Crystal & Symmetry & Functional & Result \\
\hline
SiGe$_2$C$_2$ & Cm, monoclinic & DFT (PBE) & volume of the unit cell (20 atoms) 281.4 Å³; volume per atom 14.07 Å³ \\
Na2VMnH6 & P4/mnc & r2SCAN+rVV10 & volume of the unit cell 202.8 Å³; number of atoms in the cell 20; volume per atom 10.14 Å³ \\
Sn3Si6C & Imm2 & r2SCAN meta-GGA & volume of the unit cell (20 atoms) 435.0 Å³ \\
Ca$_4$Fe$_4$P$_4$CN$_3$ & I4mm, tetragonal & DFT (PBEsol) & volume of the unit cell 425.8 Å³; number of atoms in the cell 32 \\